When orthorhombic AlRu₂Mn₂Zr₇O₂ (space group Imm2, orthorhombic) is calculated with r²SCAN, the density is 7.29 g/cm³, the energy above competing phases is 37 meV/atom, the cohesive energy is 6.00 eV/atom and the states at Fermi level is 0.54 per eV per atom.
We ran the study of a molecule's splitting in DFT (r²SCAN, on a path from the gas that only a learned potential relaxed) on the (010) facet of orthorhombic CoBaSi₂ (space group Cmcm, orthorhombic) (remark: on (010)) and found that its barrier to splitting gaseous H2O in r2SCAN is 0.00 eV.
When triclinic AlSb₃Nb₄O₁₆ (space group P1, triclinic) is calculated with HSE (remark: doubtful: the cell isn't fully relaxed), the lowest optical phonon at the zone centre (negative if imaginary) is 44.75 cm⁻¹.
We ran PBE0 on the complex formed by Ge substituting for Ga and a H interstitial in beta-gallium sesquioxide (space group C2/m, monoclinic) and found that its binding energy (positive if they attract) (Ge_Ga(+1) + H_i(+1) → Ge_Ga–H_i(+2)) is -0.36 eV.
We ran r²SCAN+U on triclinic AlFeMn₂O₆ (space group P1, triclinic) and found that its electron density of states mass is 1.9 m_e, its effective density of conduction states at 300 K is 6.4e+19 per cm³, its distance to the next conduction band of its spin is 0.68 eV, its distance to the conduction bottom of the other spin is 2.32 eV, its hole mass is 2.1 m_e and its hole density of states mass is 3.0 m_e.
We ran r²SCAN+rVV10 on monoclinic C₄H₈ClF₂NO₂ (space group P2₁/c, monoclinic) and found that its electron mass (along b) is 3.9 m_e, its electron mass (at 17° from c) is 4.1 m_e and its electron mass (at 17° from the normal to the bc plane) is 13 m_e.
When tetragonal Ga₃BaGe (space group I4mm, tetragonal) is calculated with r²SCAN, the colour CIELAB (L*) is 81, the colour CIELAB (a*) is 1, the colour CIELAB (b*) is -3 and the colour CIELAB (C*) is 3.
When monoclinic In₂Se₂S (space group C2/m, monoclinic) is calculated with HSE, the calculated least direct gap is 2.14 eV and the calculated band gap with spin-orbit coupling is 1.98 eV.
We ran r²SCAN+rVV10 on ZnAl₂Te₄(100) on top of Sr₂Nb₂O₇(010) and found that its work of separation is 0.18 J/m², its shortest distance across is 3.20 Å and its interface dipole is -0.49 eV.
We ran r²SCAN+rVV10 on Cs2CuI3Br (space group Immm) and found that its magnetisation is 0.019 T and its spin polarisation at Fermi level is -20 %.
When rhombohedral Al₆GaSb₄As₃ (space group R3m, rhombohedral) is calculated with evGW0@r²SCAN, the calculated band gap is 1.32 eV.
We ran r²SCAN+U on CuMoO4 (space group P2/c) and found that its quadrupole coupling size (Mo) is 6.68 MHz and its highest NQR line (Mo) is 1.85 MHz.
When Fm-3m Rh(111) on Fm-3m NaI(100) is calculated with r²SCAN+rVV10 with HSE06 band edges (remark: this method failed a lab check: a barrier's change between two metals on one substrate), the electron barrier is 1.64 eV and the hole barrier is 2.82 eV.
When monoclinic PuAg₂Cs₂Te₄ (space group C2/m, monoclinic) is calculated with r²SCAN+rVV10, the energy above hull is 0.0 meV/atom, the cohesive energy is 3.37 eV/atom, the density is 6.51 g/cm³ and the formation energy with spin-orbit coupling is -0.970 eV/atom.
When Br substituting for S (site 2 of 3) in V5S8 (space group C2/m) (1 in 16) is calculated with LC-ωPBE, the calculated widest gap near the Fermi level is 5.208 eV, the calculated gap between filled and empty levels is 5.208 eV, the net spin moment of the cell is 19 μB and the largest spin moment on one atom is 1.923 μB.
When cubic RhRuTa₂ (space group Fm3̄m, cubic) is calculated with DFT-LDA, the lowest optical phonon at the zone centre (negative if imaginary) is -52.54 cm⁻¹.
When CaLa4Zn (space group P4/mmm) is calculated with r²SCAN (remark: metallic, and in good metals electrons carry most of the heat), the bulk over shear modulus is 1.56, the longitudinal sound speed is 3.05 km/s, the transverse sound speed is 1.79 km/s, the mean sound speed is 1.99 km/s, the Debye temperature is 180 K and the minimum lattice thermal conductivity is 0.34 W/(m K).
When monoclinic Ni₃AgBa₂F₁₂ (space group C2/m, monoclinic) is calculated with r²SCAN+U, the energy above hull is 79 meV/atom and the density is 5.12 g/cm³.
We ran r²SCAN on tetragonal Pd₄Mn (space group I4/m, tetragonal) and found that its ratio of the second-greatest to the greatest of the three principal plasma energies is 1, its share of sunlight that a flat surface absorbs is 34 %, its transmittance of daylight through a film 10 nm thick is 20 %, its plasmonic quality −ε1/ε2 at 633 nm is 0.40, its reflectance at 633 nm is 65 % and its contrast of the reflectance between polarisations at 633 nm is 2 points.
We ran r²SCAN+D3(BJ) on a neutral Li interstitial in trigonal ZnHg₃Cd₂Se₆ (space group P3m1, trigonal) (36-atom cell, from the pure elements) (remark: doubtful) and found that its formation energy is -0.74 eV.
When V₂B₃(111) on top of YH₂(111) is calculated with r²SCAN+rVV10, the work of separation is 2.24 J/m², the shortest distance across is 1.82 Å and the contact potential is 1.92 eV.
When rhombohedral Al₃AgCs₂F₁₂ (space group R3̄m, rhombohedral) is calculated with r²SCAN, the electrons per atom (filled shells, F 2p) is 5.7 and the band centre from the valence band top (filled shells, F 2p) is -4.45 eV.
When InGa3P2Sb2 (space group Cmm2) (+3% uniaxial strain along [100], other dimensions held) is calculated with HSE, the calculated band gap is 0.51 eV.
We ran r²SCAN+D3(BJ)-ATM on rhombohedral Sn₂CdSrO₆ (space group R3, rhombohedral) and found that its static dielectric constant is 10.9.